DFT results

When V3B4 [Immm] is calculated with HSE03, the cell volume is 116.3 Å³, the number of formula units Z is 2 and the volume per atom is 8.305 Å³.

We ran SCAN on tetragonal ordered Hf1.5Ti0.5Rh [P4mm] and found that its cell volume (6 atoms) is 104.0 Å³.

We ran DFT-PBEsol on Ba2PtGa [R3m] and found that its cell volume (hexagonal axes, Z = 3) is 438.8 Å³.

When TaNbC [Cm] is calculated with DFT-HSE06, the cell volume is 247.7 Å³ and the number of atoms in the cell is 18.

When Hf3TiRh4Bi4 [P-43m] is calculated with AM05, the cell volume is 249.8 Å³ and the number of atoms in the cell is 12.

We ran vdW-DF on trigonal BaRhO6Br [P312] and found that its cell volume is 145.0 Å³ and its number of formula units Z is 1.

We ran r²SCAN+rVV10 on orthorhombic CaRhIn [Pnma] and found that its cell volume is 257.9 Å³, its number of atoms in the cell is 12 and its volume per atom is 21.49 Å³.

We ran DFT-PBEsol on triclinic ordered In2STe0.5Se1.5 [P1] and found that its cell volume is 288.9 Å³, its number of atoms in the cell is 10 and its volume per atom is 28.89 Å³.

We ran DFT-r2SCAN on rhombohedral Na2TlInSeS3 [R3m] and found that its cell volume (hexagonal axes, Z = 3) is 536.2 Å³ and its volume per atom is 22.34 Å³.

We ran DFT-r2SCAN on rhombohedral ZrRh3 [R-3m] and found that its cell volume (hexagonal axes) is 182.0 Å³ and its number of atoms in the cell is 12.

When tetragonal ordered Cd0.5Zn0.5Ga3 [P4/mmm] is calculated with PET-OMat-S (machine-learned potential), the cell volume (8 atoms) is 154.0 Å³.

When orthorhombic Th2Al3Si [Pmm2] is calculated with DFT-r2SCAN, the cell volume (Z = 1) is 135.5 Å³.

We ran DFT-PBEsol on tetragonal B2PN [P-4m2] and found that its cell volume is 34.43 Å³, its number of atoms in the cell is 4 and its volume per atom is 8.607 Å³.

We ran DFT-r2SCAN on monoclinic K2BaVAs2 [C2/m] and found that its cell volume is 774.5 Å³ and its number of formula units Z is 4.

We ran DFT-r2SCAN on monoclinic Sr3Pt2Ga4 [C2/m] and found that its cell volume (Z = 2) is 443.0 Å³.

We ran DFT-PBE on tetragonal IrPtCu2 [P4/mmm] and found that its cell volume (Z = 1) is 54.48 Å³.